{"compound": "Al5P3As2", "space_group": "R3m", "method": "PET-OMat-S (machine-learned potential)", "lowest optical phonon at the zone centre (negative if imaginary) [cm⁻¹]": 55.66, "mean lattice thermal conductivity at 300 K [W/(m K)]": 43.26, "lattice thermal conductivity across the c axis at 300 K [W/(m K)]": 51.49, "mean lattice thermal conductivity at 300 K with a single isotope of each element [W/(m K)]": 43.26}
{"compound": "Hg₃Sr", "space_group": "P6₃/mmc", "method": "r2SCAN", "unscreened plasma energy of free electrons [eV]": 5.26, "least unscreened plasma energy over polarisations [eV]": 4.93, "lowest plasmon [eV]": 6.65, "plasmonic quality −ε1/ε2 at 633 nm": 0.62, "sunlight absorbed by an opaque piece [%]": 31, "daylight through a 10 nm film [%]": 38}
{"compound": "ordered LiBa₀.₅Ca₀.₅P", "space_group": "P3̄m1", "method": "r2SCAN", "mean electron effective mass [m_e]": 0.53}
{"compound": "SnBa₃O₅", "space_group": "I4/mcm", "method": "a learned potential, harmonic, on a structure that the potential relaxed and DFT didn't", "lowest optical phonon at Γ (negative if imaginary) by a learned potential [cm⁻¹]": -88, "highest phonon at Γ without the LO shift by a learned potential [cm⁻¹]": 718, "lowest phonon among the waves that double the cell (negative if imaginary) by a learned potential [cm⁻¹]": -122, "most imaginary phonon (negative, or 0 if there is none) by a learned potential [cm⁻¹]": -122, "top of the phonon spectrum by a learned potential [cm⁻¹]": 744}
{"compound": "KSb", "space_group": "P2₁2₁2₁", "method": "r2SCAN+rVV10", "electrons per atom (filled shells, K 3p)": 6.0, "band centre from the valence band top (filled shells, K 3p) [eV]": -14.82, "electrons per atom (filled shells, Sb 5s)": 1.7, "band centre from the valence band top (filled shells, Sb 5s) [eV]": -8.75, "electrons per atom (filled shells, Sb 5p)": 3.9, "band centre from the valence band top (filled shells, Sb 5p) [eV]": -1.90}
{"compound": "Pt₂Pd₄La₃Si₆", "space_group": "P4mm", "method": "r2SCAN", "plasma frequency [eV]": 4.30, "rms Fermi velocity [×10⁵ m/s]": 5.13, "resistivity times mean free path [×10⁻¹⁶ Ω m²]": 14.5, "lowest plasma frequency [eV]": 2.21, "highest plasma frequency [eV]": 5.04, "resistivity times mean free path along best axis [×10⁻¹⁶ Ω m²]": 10.9}
{"compound": "LiN₂", "space_group": "R3̄m", "method": "phonons alone in r2SCAN, at 300 K", "mean free path of electrons at 300 K in r2SCAN [nm]": 5.0}
{"compound": "rock-salt HfC", "system": "free carriers (electrons)", "method": "HSE06 + spin-orbit coupling", "Seebeck coefficient at 300 K (doping 1e+18 per cm³) [μV/K]": -10, "Seebeck coefficient at 300 K (doping 1e+19 per cm³) [μV/K]": -10, "Seebeck coefficient at 300 K (doping 1e+20 per cm³) [μV/K]": -10, "Seebeck coefficient at 300 K (doping 1e+21 per cm³) [μV/K]": -8}
{"compound": "GaNiSr", "space_group": "P4/nmm", "method": "r2SCAN", "interband ε2 (0.5 eV)": 41, "interband ε2 (0.75 eV)": 27, "interband ε2 (1 eV)": 38, "interband ε2 (1.25 eV)": 18, "interband ε2 (1.5 eV)": 14, "interband ε2 (2 eV)": 10}
{"compound": "InNi₁₄V", "space_group": "P4/mmm", "method": "r2SCAN + spin-orbit coupling", "magnetic anisotropy energy [meV per magnetic atom]": 0.029, "spin magnetisation [T]": 0.43}
{"compound": "AuMg₂Y", "space_group": "Cmcm", "method": "r2SCAN", "bulk modulus [GPa]": 65}
{"compound": "PtN₂H₆Cl₂", "space_group": "P1̄", "method": "r2SCAN+rVV10", "electrons per atom (filled shells, Cl 3p)": 5.5, "band centre from the valence band top (filled shells, Cl 3p) [eV]": -3.66}